Calculated properties

cubic MoSnO4 (P213) / r2SCAN+SOC / cell volume V (24 atoms): 393.9 Å³
orthorhombic MgZnAs4 (F222) / DFT (r2SCAN) / cell volume V: 546.0 Å³ / number of atoms in the cell: 24 / volume per atom: 22.75 Å³